- ordered Ga0.2Al0.8P in Imm2: LDA (remark: doubtful: it includes the strain energy of another functional's geometry) enthalpy of formation -0.56 eV atom⁻¹
- AlGaIrRh in F-43m: r2SCAN DOS at EF 0.34 per eV per atom
- Ne in P63/mmc, at 8 GPa: HSE06+D3 a-axis lattice constant 2.557 Å, cell length c 4.183 Å, ρ_calc 2.829 g/cc, average nearest-neighbor distance 2.557 Å, Ne-site bond length averaged over the 12 nearest neighbours 2.559 Å; vs experiment: Ne (fcc, Fm-3m) at ambient pressure: density 1.444 g/cm³
- Nb3Hf in Immm: r2SCAN average Bader volume of Hf 17.0 Å3, average Bader volume of Nb 19.6 Å3
- Sm3Ru in Pnma: r2SCAN K0 54 GPa
- barium indium niobate in Fm-3m, V_In, under the most favorable growth conditions for the defect: r2SCAN with HSE06 band edges formation energy (EF = Eg/2) 0.47 eV
- ordered CdTe0.25Se0.75 in P-43m, Se_i: r2SCAN+rVV10 with HSE06 band edges (2+/+) double donor level above the valence band 0.08 eV, (2+/+) double donor level below the conduction band 1.32 eV, (+/0) donor level above the valence band 0.20 eV, (+/0) donor level below the conduction band 1.20 eV
- bixbyite diindium trioxide in Ia-3, Ge_In-Ti_In complex: HSE06 pair binding energy ((Ge_In–Ti_In)[2+] from Ge_In[+] + Ti_In[+], isolated defects minus complex) -0.33 eV
- AgNa4F5 in Immm: r2SCAN electron DOS effective mass 0.72 m_e, conduction band effective density of states Nc at 300 K 1.5e+19 per cm³, gap to the next-higher conduction band 3.13 eV, mh* 2.1 m_e, density of states effective mass of holes 5.2 m_e, effective valence band density of states (300 K) 3e+20 per cm³
- In2CaTe4 in I422: r2SCAN+rVV10 shifted to the HSE06 gap computed E_onset − Eg 0.79 eV, direct absorption onset at α = 10 μm⁻¹ 2.47 eV, direct absorption coefficient at 589 nm 0.76 per μm, photovoltaic efficiency limit of a 0.5 μm film from direct optical transitions 12.5 %
- NiYLiSi in F-43m: PBEsol hole eff. mass (directional harmonic avg.) 0.392 m_e, Voigt–Reuss–Hill shear modulus 50.57 GPa, polycrystalline Young's modulus (Hill) 130.6 GPa, elastic stiffness constant C11 185.7 GPa, elastic stiffness constant C12 63.95 GPa
- CaPa(PO4)2 in P-1: r2SCAN separation of the two highest valence bands in the VBM spin channel 0.00 eV
- Ra3Y4O9 in R32: r2SCAN+rVV10 magnetic moment 0.00 μB per atom
- R-3c CaCO3(10-14) on I41/a CaWO4(001): r2SCAN+rVV10 with HSE06 band edges hole barrier from the film into the substrate 0.60 eV, electron barrier from the substrate into the film 2.15 eV
- Pt2W in Cmcm: r2SCAN DOS at EF 0.38 per eV per atom
- RhZnNa2F7 in Imma: r2SCAN shifted to the HSE06 gap na(589 nm) 1.57, b-axis refractive index at 589 nm 1.55, refractive index n in the crystallographic c direction at λ = 589 nm 1.53